* Sr2Cu0.75Pd0.25O3 (No. 71), statistically disordered mixed crystal: r2SCAN meta-GGA alloy formation energy relative to the end members -3.8 meV/atom, symmetric Margules parameter W -0.121 eV per shared site, net spin magnetic moment per atom 0.00 Bohr magnetons per atom, crystallographic density D_x 5.63 g/cm³, V/V_Vegard − 1 0.0 %
* CuW0.375Mo0.625O4 (No. 2), statistically disordered mixed crystal: r2SCAN meta-GGA alloy formation energy relative to the end members 0.5 meV/atom, symmetric Margules parameter W 0.012 eV per shared site, net spin magnetic moment per atom 0.00 Bohr magnetons per atom, crystallographic density D_x 6.38 g/cm³, V/V_Vegard − 1 0.0 %
* PbSeS (S fraction 0.889) (No. 225), statistically disordered mixed crystal: r²SCAN+rVV10 alloy formation energy relative to the end members 2.4 meV/atom, symmetric Margules parameter W 0.049 eV per shared site, crystallographic density D_x 7.65 g/cm³, V/V_Vegard − 1 0.0 %
* Zn0.625Mg0.375GeP2 (No. 122), statistically disordered mixed crystal: r2SCAN meta-GGA alloy formation energy relative to the end members 10.6 meV/atom, symmetric Margules parameter W 0.181 eV per shared site, crystallographic density D_x 3.70 g/cm³, V/V_Vegard − 1 0.0 %
* HgCdTe (Hg fraction 0.886) (No. 216), statistically disordered mixed crystal: r²SCAN+rVV10 alloy formation energy relative to the end members 1.5 meV/atom, symmetric Margules parameter W 0.030 eV per shared site, crystallographic density D_x 7.61 g/cm³, V/V_Vegard − 1 0.0 %
* Be0.75Zn0.25SiN2 (No. 33), statistically disordered mixed crystal: r2SCAN meta-GGA alloy formation energy relative to the end members 31.8 meV/atom, symmetric Margules parameter W 0.679 eV per shared site, crystallographic density D_x 3.72 g/cm³, V/V_Vegard − 1 0.5 %
* CaV0.375Zr0.625O3 (No. 62), statistically disordered mixed crystal: r²SCAN+U alloy formation energy relative to the end members 23.6 meV/atom, symmetric Margules parameter W 0.505 eV per shared site, crystallographic density D_x 4.48 g/cm³, V/V_Vegard − 1 0.9 %
* Ga0.867B0.133N (P63mc), random alloy: r2SCAN meta-GGA alloy formation energy relative to the end members 111.6 meV/atom, symmetric Margules parameter W 1.931 eV per shared site, crystallographic density D_x 5.95 g/cm³, V/V_Vegard − 1 0.8 %
* RhAl0.233Zn0.767 (No. 221), statistically disordered mixed crystal: r2SCAN meta-GGA alloy formation energy relative to the end members -33.8 meV/atom, symmetric Margules parameter W -0.378 eV per shared site, crystallographic density D_x 9.99 g/cm³, V/V_Vegard − 1 -0.2 %